Computed values

| formula | symmetry | functional | remark | net moment per formula unit [μB] |
|---|---|---|---|---|
| monoclinic rubidium sodium cerium sulfide (Rb2NaCe3S6) | C2/m | r²SCAN | another spin order may be lower | 3.0 |
| Dy3AlN | Pm-3m | GGA-PBE | another spin order may be lower | 15.81 |
| KGdGeS4 | P21 | GGA-PBE | - | 0.00 |
| Ni3Sn-type InNi3 | - | BEEF-vdW | - | 0.48 |
| tetragonal scandium zirconium nitride (ScZrN2) | P4/mmm | r²SCAN | - | 0.00 |
| orthorhombic sodium strontium antimonide (NaSrSb) | Pnma | HSE | - | 0.00 |
| monoclinic Mg2Ba2SeS3 | C2/m | r2SCAN+rVV10 | - | 0.00 |
| monoclinic lanthanum gallium titanium oxide (La24Ga7TiO48) | Cm | r2SCANh | the magnetic order is undecided | 1.00 |
| cubic MnPdAgIn intermetallic | F-43m | GGA-PBEsol | another spin order may be lower | 4.02 |
| rhombohedral In31CuP31At | R3m | r2SCAN+rVV10 | - | 0.00 |
| CoNi2Cu2 | R-3m | GGA-PBEsol | other calculations of this phase find no net moment | 2.56 |
| monoclinic iron titanium bromide (FeTiBr4) | P2/m | r2SCAN+U | the magnetic order is undecided | 2.00 |
| monoclinic strontium yttrium fluoride (SrYF5) | C2/c | r2SCAN+rVV10 | - | 0.00 |
| monoclinic YTaO6Te | P2_1/m | GGA-PBE | - | 0.00 |
| MnRhO4 | P21 | DFT-LDA | another spin order may be lower | 2.23 |
| SrIr2O6 | P-31m | DFT-LDA | other calculations of this phase find no net moment | 1.56 |
| zircon-type VScO4 | I4_1/amd | HSE | - | 0.00 |
| CaPd4Al | Cmmm | r²SCAN | - | 0.00 |
| hexagonal manganese ruthenium arsenide (MnRuAs) | P-62m | r2SCAN+rVV10 | - | 4.10 |
| cubic V4Co3Ru intermetallic | Im-3m | HSE | another spin order may be lower | 7.09 |
| tetragonal Al2LiSbTe2 | I-4m2 | r2SCAN+D4 | - | 0.00 |
| LaNi2Pt | R-3m | r²SCAN | - | 0.43 |
| rhombohedral Bi2SeS2 | R-3m | r2SCAN+rVV10 | - | 0.00 |
| orthorhombic actinium cobalt oxide (Ac3CoO6) | Cmc2_1 | r²SCAN | the magnetic order is undecided | 4.0 |
| hexagonal rhenium technetium carbide (Re3TcC2) | P-6m2 | r²SCAN | - | 0.00 |
| hexagonal manganese niobium sulfide (MnNbS4) | P-6m2 | r²SCAN | not the ground state | 3.44 |
| tetragonal Ca2GeSiN4 | I-4 | HSE | - | 0.00 |
| Na2TlCl3 | P-3m1 | optB86b-vdW | - | 0.00 |
| monoclinic SnVTiTaS8 | P2/m | r2SCAN+D3(BJ) | another spin order may be lower | 1.91 |
| orthorhombic lutetium cobalt nickel boride (Lu2CoNi2B6) | Cmmm | GGA-PBE | - | 0.00 |
| monoclinic iron nickel selenide (FeNi2Se4) | C2/m | r²SCAN | doubtful | 1.74 |
| monoclinic B4O3N2 | P2_1/m | r2SCAN+rVV10 | - | 0.00 |